PBEsol run on InAlSO2 (P1, #1) (remark: doubtful: the cell and its end members may not have kept one structure) finished: E_mix (ref. InAlO3 and InAlS3, both R32) = 49.83 meV/atom